{"compound": "cubic LiNbOsSi (lithium niobium osmium silicide)", "space_group": "F-43m", "method": "SCAN", "hole effective mass (harmonic mean over directions) [mₑ]": 0.462}